Computed values

Be$_2$PtTa$_2$ in P4/mbm, no. 127 / DFT-r2SCAN / volume of the unit cell (10 atoms): 131.6 Å³
Pd$_3$Mn$_{13}$Ba$_8$O$_{40}$ in P2/m, no. 10 / r²SCAN+U / volume of the unit cell (64 atoms): 832.0 Å³
sodium hydrogen selenide in R3m, no. 160 / DFT-r2SCAN / volume of the unit cell (hexagonal axes, 9 atoms): 173.2 Å³
chalcopyrite zinc silicon arsenide / r²SCANh / volume of the unit cell: 342.2 Å³ / number of formula units Z: 4 / volume per atom: 21.39 Å³